DFT results

## GaNiAg2F7 (space group Imma)
r2SCAN+U results
net magnetization: 0.00 μB per atom

## Cu10MgO26P6 (space group P-1)
r2SCAN+U results
net magnetization: 0.00 μB per atom

## GaTiY2N (space group P4/mmm)
DFT-r2SCAN results
net magnetization: 0.34 μB per atom

## In4La5Ca (space group P4/mmm)
DFT-r2SCAN results
net magnetization: 0.00 μB per atom